Simulation summary

r2SCAN gives orthorhombic chromium cobalt hydride CrCoH (space group Pmma) a heat of formation of 0.1 eV atom⁻¹.